compound  symmetry  method  remark  result
NaAg4Cl5  I4/mmm, #139  GFN1-xTB (tight binding)  -  cell volume V 423.7 Å³; number of atoms in the cell 20
YPdPb  P-62m, #189  r2SCAN  -  conventional cell volume 203.8 Å³; number of formula units Z 3
W2Mo2SiGe7  I4mm  HSE06  -  cell volume 352.5 Å³; number of atoms in the cell 24
antiperovskite Mn3InC  -  SevenNet-l3i5 (machine-learned potential)  -  unit cell volume 61.53 Å³; number of atoms in the cell 5
ScGaSe2Te  R3m, #160  r2SCAN+D3(BJ)  -  volume of the unit cell (hexagonal axes) 366.1 Å³; number of formula units Z 3
RbNaO  Cmcm, #63  r2SCAN+rVV10  -  volume of the unit cell 251.2 Å³; number of formula units Z 4
GaScO3  R3c, #161  PBE  -  cell volume (hexagonal axes, Z = 6) 328.5 Å³; volume per atom 10.95 Å³
Mn2Co2SiGe  Pmn21  PBEsol  -  unit cell volume (12 atoms) 142.9 Å³
Ba3Sr5Ca2Zn2  Imm2  r2SCAN+SOC  -  conventional cell volume 1124 Å³; number of atoms in the cell 24
BeHgS2  P-4m2  LDA  -  volume of the unit cell 74.45 Å³; number of formula units Z 1
Cs3Bi  P6_3/mmc, #194  r2SCAN  -  unit cell volume 472.4 Å³; number of formula units Z 2
RbTl4Cl5  Pmn2_1, #31  r2SCAN+rVV10  -  unit cell volume (80 atoms) 2541 Å³
AgSbOSe  P3m1, #156  MACE-MPA-0 (machine-learned potential)  -  cell volume 253.8 Å³; number of formula units Z 3
LaPtGa2Si  I4mm  r2SCAN  -  unit-cell volume (10 atoms) 195.1 Å³
Nb4BSi  P4/mcc, #124  MACE-MPA-0 (machine-learned potential)  -  unit cell volume 183.1 Å³; number of formula units Z 2
SrZrF6  Fm-3m  r2SCAN  -  unit-cell volume 696.6 Å³; number of atoms in the cell 32
CdMg3Te4  Pmm2  HSE06  -  unit cell volume 273.1 Å³; number of atoms in the cell 8; volume per atom 34.14 Å³
Sr2Pd2Ag  Immm, #71  r2SCAN  -  cell volume V 244.3 Å³; number of atoms in the cell 10; volume per atom 24.43 Å³
HfZr3N4  P4/mmm, #123  SevenNet-l3i5 (machine-learned potential)  -  unit cell volume 96.99 Å³; number of formula units Z 1; volume per atom 12.12 Å³
CdMnSi  P4/nmm, #129  PBEsol  not the ground state  conventional cell volume 91.48 Å³; number of formula units Z 2
Ti2PtCuAl2  P-6m2  EAM (force field)  -  unit-cell volume 95.76 Å³; number of atoms in the cell 6; volume per atom 15.96 Å³
YRuCu  Imma, #74  r2SCAN  -  unit-cell volume 203.6 Å³; number of formula units Z 4
MgAg4P2  P4_2/mnm, #136  HSE06  -  cell volume V 262.8 Å³; number of atoms in the cell 14; volume per atom 18.77 Å³
C10H6Br2AuI4N2  P-1, #2  r2SCAN+D3(BJ)  -  conventional cell volume 453.8 Å³; number of formula units Z 1
Hf4Si4P2ICl  I4mm, #107  PBEsol  -  volume of the conventional unit cell (24 atoms) 423.8 Å³; volume per atom 17.66 Å³
PrRhIn  P-62m, #189  r2SCAN  -  volume of the unit cell 204.6 Å³; number of formula units Z 3
Cd2Hg2S3Se  Pmm2, #25  Stillinger-Weber (force field)  -  unit cell volume 205.5 Å³; number of atoms in the cell 8
LaV2O6  C2/m  PET-OMat-S (machine-learned potential)  -  cell volume 292.0 Å³; number of formula units Z 2
GeSc2Te4  I-4m2, #119  PBEsol  -  cell volume V (14 atoms) 389.3 Å³
Y2Zr7N10  P-1, #2  r2SCAN  -  conventional cell volume 248.1 Å³; number of formula units Z 1; volume per atom 13.06 Å³
Mg7ZnSe6Te2  Amm2, #38  PBEsol  -  cell volume V 871.9 Å³; number of formula units Z 2
In2AlAs3  Imm2, #44  PBEsol  -  volume of the unit cell 314.6 Å³; number of formula units Z 2; volume per atom 26.22 Å³